Task: estimate the DFT-r2SCAN result for PtMg₂O₄ (Imma).
Answer: crystal density 6.60 g/cm³, energy above the convex hull of competing phases 11 meV/atom and energy of cohesion 4.92 eV/atom

Q: What does DFT-r2SCAN give for FeWP (Pnma)?
A: The crystal density is 12.61 g/cm³, the energy above the convex hull of competing phases is 25 meV/atom, the energy of cohesion is 5.62 eV/atom and the DOS(EF) is 0.59 per eV per atom.

Task: estimate the r2SCAN+rVV10 result for CuAgTl₂Te₂ (P2₁/m).
Answer: heat of formation -0.2 eV/atom

Task: estimate the DFT-r2SCAN result for Zr₂BC₂ (I4/mmm).
Answer: solar-weighted absorptance of a planar surface 46 %, LSPR quality factor −ε′/ε″ (λ = 532 nm) 0.00, R(532 nm) 47 % and daylight transmittance at a film thickness of 10 nm 28 %

Task: estimate the PET-MAD-S 1.6 (machine-learned potential) result for WHfSi (P3m1).
Answer: elastic tensor component C44 102.4 GPa, VRH Poisson's ratio 0.330, longitudinal sound velocity vl (polycrystalline) 4.387 km s⁻¹, transverse wave speed cT in a polycrystalline solid 2.209 km s⁻¹ and Debye characteristic temperature from elastic data 282.8 K

Task: estimate the DFT-PBEsol result for barium chloride (P-62m) (-3% uniaxial strain along [0001]).
Answer: low-frequency dielectric constant 10
Experimentally, unstrained BaCl2 (Pnma) has a static permittivity of 11.44 (291 K, at 63 MHz, powder value converted to compact solid, high-frequency powder measurement).

Task: estimate the PET-OMAD-S (machine-learned potential) result for TaRuSb (F-43m).
Answer: bulk modulus B0 192 GPa

Task: estimate the DFT-PBE result for cesium bismuth bromide perovskite.
Answer: heat of formation -1.4 eV/atom

Task: estimate the PET-OMat-S (machine-learned potential) result for MoTiTa (P3m1).
Answer: elastic tensor component C44 63.83 GPa, VRH Poisson's ratio 0.370, longitudinal sound velocity vl (polycrystalline) 4.737 km s⁻¹, transverse wave speed cT in a polycrystalline solid 2.155 km s⁻¹ and Debye characteristic temperature from elastic data 281.9 K

Task: estimate the DFT-PBE result for Mo₂Rb₃Cl₉ (R3m).
Answer: heat of formation -1.4 eV/atom

Task: estimate the DFT-r2SCAN result for Al₂Cu₄Pt (C2/m).
Answer: heat of formation -0.4 eV/atom

Q: What does GW (G0W0 from r2SCAN) give for HgPb₂Cl₆ (P-62m) (start: r²SCAN)?
A: The theoretical band-gap energy is 3.8 eV.

Task: estimate the DFT-PBEsol result for Co₆WTa (P-6m2).
Answer: near-Fermi-level density of states (DOS, window half-width ≈ 0.2 eV) 0.950 states/eV per atom, shear modulus (VRH average) 149.3 GPa, isotropic Young's modulus in the Voigt–Reuss–Hill (VRH) scheme 383.3 GPa, elastic tensor component C11 503.8 GPa, elastic tensor component C12 204.1 GPa and elastic tensor component C13 171.0 GPa

Task: estimate the DFT-r2SCAN result for Re₃VTa₂ (P6₃/mmc).
Answer: heat of formation -0.2 eV/atom

Q: What does DFT-PBEsol give for Au₂Ba (P6/mmm) (+1% biaxial strain in the (10-10) plane)?
A: The EPC constant λ is 0.311 and the electronic MFP λe (T = 300 K) is 12.31 nm.

Task: estimate the DFT-PBE result for NiWSiP (P6₃mc).
Answer: net magnetic moment μ 0.0 μB/atom